GaBNP [P3m1] was studied in DFT-HSE06, where its ΔE<sub>f</sub> equals -0.07 eV per atom.
InSnTe<sub>3</sub> [No. 12] was studied in r2SCAN+rVV10, where its ΔE<sub>f</sub> equals -0.26 eV per atom.
In experiments on Si (Fd-3m), the shear modulus is 68.1 GPa (isotropic-solid value) and the Young's modulus is 162 GPa. Within GFN1-xTB (tight binding), hexagonal diamond elemental silicon is found to have a polycrystalline shear modulus in the Voigt-Reuss-Hill approximation of 44.64 GPa, a Hill-averaged Young's modulus of 113.5 GPa, an elastic stiffness coefficient c<sub>11</sub> of 150.4 GPa, an elastic stiffness coefficient c<sub>12</sub> of 53.74 GPa, an elastic stiffness coefficient c<sub>13</sub> of 41.77 GPa and an elastic stiffness coefficient c<sub>33</sub> of 170.9 GPa.
Fr2BaSrF6 [Fm-3m] (-1% biaxial strain in the (111) plane) was studied in PET-MAD-S 1.6 (machine-learned potential), where its energy relative to the unstrained structure equals 0.298 meV atom⁻¹ and its average of the two in-plane principal stresses (tension taken as positive) equals -0.266 GPa.
The point defect Pd<sub>i</sub> in monoclinic hafnium dioxide [No. 14] was studied in DD-RSH-CAM, where its (+4/+3) level relative to the valence band maximum equals 0.46 eV, its (+4/+3) level's depth below the conduction band minimum equals 6.41 eV, its (+3/+2) level relative to the valence band maximum equals 0.74 eV, its (+3/+2) level's depth below the conduction band minimum equals 6.12 eV, its (+2/+1) level relative to the valence band maximum equals 3.53 eV and its (+2/+1) level's depth below the conduction band minimum equals 3.34 eV.
The (113) surface plane of ZrNb<sub>3</sub>Fe<sub>8</sub> [No. 115] was studied in DFT-r2SCAN, where its surface energy σ equals 2.68 J m-2.
SrMgCu2Cd2 [P-3m1] was studied in DFT-PBEsol, where its elastic stiffness coefficient c<sub>33</sub> equals 59.54 GPa, its elastic stiffness coefficient c<sub>44</sub> equals 18.55 GPa, its ν (Hill average) equals 0.315, its longitudinal wave speed c<sub>L</sub> in a polycrystal equals 3.664 km s⁻¹, its isotropic aggregate V<sub>S</sub> equals 1.904 km s⁻¹ and its elastic Debye temperature θ<sub>D</sub> equals 228.7 K.
Within DFT-r2SCAN, Mg<sub>3</sub>IrH<sub>5</sub> [No. 5] is found to have a CBM effective mass of 0.54 m_0.
Zr<sub>3</sub>Co<sub>2</sub>Zn<sub>3</sub> [No. 189] was studied in DFT-r2SCAN, where its 400–700 nm absorption cross section per volume of a sphere in water in the small-particle limit equals 14 μm²/μm³ and its 700–1350 nm absorption cross section per volume of a sphere in water in the small-particle limit equals 4.9 μm²/μm³.
The point defect S<sub>Cl</sub> in BaCl<sub>2</sub>·H<sub>2</sub>O [No. 62] (Wyckoff 4c, x = 0.38, y = 0.25, z = 0.83) was studied in r2SCAN with HSE06 band edges (remark: further charges may be stable), where its zero-phonon line (ZPL) for electron capture at q = 0 equals 4.18 eV, its relaxation energy for electron capture in charge state 0 equals 1.35 eV, its average phonon energy for electron capture in charge state 0 equals 79 meV, its classical electron capture barrier ΔE<sub>b</sub> (initial charge 0) equals 1.49 eV, its emission maximum assuming radiative electron capture by a center of charge 0 equals 2.84 eV and its full width at half maximum of the emission band at 300 K for electron capture at charge 0 equals 0.81 eV.
Within r2SCAN+D3(BJ)-ATM, layered perovskite calcium pyroniobate [No. 4] (remark: without LO-TO splitting) is found to have a highest-frequency Γ mode without LO–TO splitting of 878 1/cm.
Within DFT-r2SCAN, Ba4Ir2O9 [P321] is found to have a shear modulus of elasticity of 34 GPa and a Young's modulus of 90 GPa.